Calculated properties

compound  symmetry  functional  states at the Fermi level [per eV per atom]
cubic mercury telluride  F-43m, No. 216  r2SCAN+rVV10  0.005
Ni2ZnP  Pnma, No. 62  r²SCAN  0.26
BaCaGa2Si2  P63/mmc, No. 194  r²SCAN  0.37
TiV2Mo5  I4/mmm, No. 139  r²SCAN  0.71
Ca6RhGa2  P-62m, No. 189  r²SCAN  0.41
trinickel silicide  I4/mmm, No. 139  r²SCAN  0.50
CrAu6Al2  Fmmm, No. 69  r²SCAN  0.25
Fe4Pd5Pt2  C2/m, No. 12  r²SCAN  0.59
Y2IrCu  P21/m, No. 11  r²SCAN  0.77
La2YBi3  I4/mmm, No. 139  r2SCAN+rVV10  0.099
Sr2Rh3ZnSn4  P-4m2, No. 115  r²SCAN  0.63
TaVWMo  F-43m, No. 216  r²SCAN  0.84
full-Heusler YPd2Sn  -  r²SCAN  0.46
ScPd2Au2  C2/m, No. 12  r²SCAN  0.45
Hf2Al3  Fdd2, No. 43  r²SCAN  0.45
ScTeSe4  C2/m, No. 12  r2SCAN+rVV10  0.45
PdS  P42/mmc  r²SCAN  0.065
SrBi2F11  Ibam  r²SCAN  0.23
Ba2Sr6RhAu  Fm-3m  r²SCAN  0.57
ScRh3O6  Cmmm  r²SCAN  0.36
ordered TiTa0.5Nb2.5  I4/mmm, No. 139  r²SCAN  1.33
Gd2Sc2Tl2O  I4/mmm, No. 139  r²SCAN  0.22
YNi6Zn6  Immm, No. 71  r²SCAN  0.48
Sr2NiZn2  C2/m, No. 12  r²SCAN  0.68
Y2Sn3  P-1, No. 2  r²SCAN  0.47
Ca6Mg2Ir  Fm-3m, No. 225  r²SCAN  0.62
InSnSe3  P-1  r2SCAN+rVV10  0.24
Y4RuBi  C2/c, No. 15  r²SCAN  0.77
SrPdSi3  I4mm, No. 107  r²SCAN  0.31
Mg2Zn2In  Cmmm, No. 65  r²SCAN  0.32
Nd2Ni2In  P4/mbm, No. 127  r²SCAN  0.64
PtIn4  P4/mmm  r²SCAN  0.43